Computed values

At the r2SCAN with the coupling to phonons level, Mg6B2N (P-6m2) (spin-orbit: if heavy) shows a Sommerfeld constant from r2SCAN with any spin-orbit coupling correction included of 5.40 mJ/(mol K²).
At the r2SCAN with the coupling to phonons level, LiSc3S4 (C2/m, no. 12) (spin-orbit: if heavy) shows a Sommerfeld constant from r2SCAN with any spin-orbit coupling correction included of 8.99 mJ/(mol K²).